V₂CuO₆ (No. 2), neutral Va(O) center, O-rich conditions; r2SCAN+U; formation enthalpy 3.28 eV
ordered InTe₀.₅Se₀.₂₅S₀.₂₅ (No. 156), neutral Va(In) center (site 1 of 4), pure-element reservoirs, 32-atom supercell; PET-OMat-S+D3(BJ) (machine-learned potential); formation enthalpy 2.53 eV
MoW₂NbS₈ (No. 187), neutral Wᵢ center, pure-element reservoirs, 36-atom supercell; r2SCAN+SOC (remark: doubtful: it includes the strain energy of another functional's geometry); formation enthalpy 3.42 eV
ordered CuIn₀.₅Ga₀.₅Te₂ (No. 82), neutral Va(In) center, pure-element reservoirs, 32-atom supercell; PBE+D3(BJ) (remark: doubtful: it includes the strain energy of another functional's geometry); formation enthalpy 1.64 eV
ZnCu₂Pt₃ (No. 65), neutral Va(Zn) center, Zn-rich conditions; r2SCAN; formation enthalpy 2.55 eV
rutile GeO₂ (No. 136), neutral Va(O) center, 24-atom cell, Ge-rich growth conditions; PBE (remark: doubtful: it includes the strain energy of another functional's geometry); formation enthalpy 1.96 eV
ordered Hg₂Sn₀.₅Ge₀.₅Se₄ (No. 5), neutral Ge(Se) center (site 1 of 4), pure-element reservoirs, 28-atom supercell; r2SCAN (remark: doubtful: it includes the strain energy of another functional's geometry); formation enthalpy 1.41 eV
SnSiGe2 (P-4m2), neutral Si-on-Ge antisite, 32-atom cell, from the pure elements; PBE; formation enthalpy 0.12 eV
quartz (SiO₂) (No. 152), neutral Va(Si) center, 27-atom cell, O-rich growth conditions; PBEsol; formation enthalpy 7.69 eV
phenacite-type Ge₃N₄, neutral Va(N) center (site 2 of 2), 28-atom cell, Ge-rich growth conditions; MACE-MPA-0 (machine-learned potential); formation enthalpy 1.75 eV
chalcopyrite ZnGeAs₂, neutral Va(As) center, pure-element reservoirs, 32-atom supercell; r2SCAN; formation enthalpy 2.20 eV
ReO3-type MoO₃ (No. 221), neutral Moᵢ center, 32-atom cell, O-rich growth conditions; PBEsol (remark: doubtful); formation enthalpy 8.25 eV